{"compound": "B2 AuCd", "method": "BLYP", "unit cell volume [Å³]": 42.63, "number of formula units Z": 1}
{"compound": "spinel LiTi2O4", "space_group": "Fd-3m", "method": "r²SCAN", "cell volume V (Z = 8) [Å³]": 590.2}